{"formula": "ω-Zr", "sg": "P6/mmm", "case": "at 600 K", "xc": "r2SCAN", "median free path (heat carriers) [nm]": 13, "median speed (heat carriers) [km/s]": 2.5, "median lifetime (heat carriers) [ps]": 4.9}
{"formula": "rhombohedral Ba3NiO4", "sg": "R-3c, no. 167", "case": "+1% biaxial strain parallel to (0001), zero out-of-plane strain", "xc": "HSE06", "theoretical band gap [eV]": 3.46}
{"formula": "tetragonal La10Sn4O3", "sg": "I4/mmm, no. 139", "case": "Bi at the Sn position (9-fold site), 1 out of 8", "xc": "r2SCAN", "substitution energy [eV]": -0.34}
{"formula": "tetragonal Ti2CoIr2CuGa2", "sg": "P-4m2, no. 115", "xc": "r2SCAN", "plasma frequency [eV]": 3.50, "rms Fermi velocity [×10⁵ m/s]": 3.42, "resistivity times mean free path [×10⁻¹⁶ Ω m²]": 14.2, "lowest plasma frequency [eV]": 3.44, "highest plasma frequency [eV]": 3.52, "resistivity times mean free path along best axis [×10⁻¹⁶ Ω m²]": 14.1}
{"formula": "cubic EuSe", "sg": "Pm-3m, no. 221", "xc": "r2SCAN+rVV10", "electrons per atom (filled shells, Eu 5d)": 1.4, "electrons per atom (filled shells, Eu 4f)": 6.9, "band centre from the Fermi level (filled shells, Eu 4f) [eV]": -0.38, "electrons per atom (filled shells, Se 4p)": 4.6, "band centre from the Fermi level (filled shells, Se 4p) [eV]": -3.44}
{"formula": "monoclinic CaLaTi2O6", "sg": "Pc, no. 7", "xc": "r2SCAN+U", "elastic constant (C44) [GPa]": 91.1, "elastic constant (C55) [GPa]": 91.3, "elastic constant (C66) [GPa]": 93.1, "elastic constant (C15) [GPa]": 12.0, "elastic constant (C25) [GPa]": -8.5, "elastic constant (C35) [GPa]": -2.5}
{"formula": "cubic NaF(100)/tetragonal SnF4(001) interface", "xc": "r2SCAN+rVV10", "work of separation [J/m²]": 0.140, "shortest distance across [Å]": 2.51, "interface dipole [eV]": -0.171}
{"formula": "monoclinic Na4ThS4", "sg": "C2/m, no. 12", "xc": "r2SCAN+rVV10", "hole mass (along b) [m_e]": 0.94, "hole mass (at 16° from the normal to the ab plane) [m_e]": 3.8, "hole mass (at 16° from a) [m_e]": 8.0}
{"formula": "MnAl2Se2S2", "sg": "C2", "xc": "r2SCAN", "field gradient Vzz (S) [×10²¹ V/m²]": -7.26, "field gradient's asymmetry (S)": 0.55, "quadrupole coupling size (S) [MHz]": 12.2, "highest NQR line (S) [MHz]": 6.39}
{"formula": "triclinic Li2Mn3O7", "sg": "P-1, no. 2", "xc": "r2SCAN+U", "shear modulus [GPa]": 57, "Young's modulus [GPa]": 143}
{"formula": "CaAu11Sn", "sg": "C2/m", "xc": "r2SCAN", "electrons per atom (filled shells, Au 5d)": 9.8, "band centre from the Fermi level (filled shells, Au 5d) [eV]": -4.46, "electrons per atom (filled shells, Sn 5s)": 1.6, "band centre from the Fermi level (filled shells, Sn 5s) [eV]": -8.21, "electrons per atom (filled shells, Sn 5p)": 3.1, "band centre from the Fermi level (filled shells, Sn 5p) [eV]": -4.37}
{"formula": "Ba2RhPtGe", "sg": "P4/nmm", "xc": "r2SCAN", "nearest neighbours (Rh–Ge) [Å]": 2.49, "nearest neighbours (Ba–Pt) [Å]": 3.09}
{"formula": "tetragonal V7Ga", "sg": "I4/mmm, no. 139", "xc": "r2SCAN", "density [g/cm³]": 6.47}
{"formula": "Zr3MnO", "sg": "Pm-3m", "xc": "BEEF-vdW", "remark": "without LO-TO splitting", "highest zone-center phonon frequency [cm-1]": 512}
{"formula": "tetragonal LaPdSn3", "sg": "I4mm, no. 107", "xc": "r2SCAN", "nearest neighbours (Pd–Sn) [Å]": 2.58, "nearest neighbours (La–Sn) [Å]": 3.54}
{"formula": "Tl2PaF7", "sg": "C2/c", "xc": "r2SCAN", "nearest neighbours (Pa–F) [Å]": 2.17, "nearest neighbours (Tl–F) [Å]": 2.74}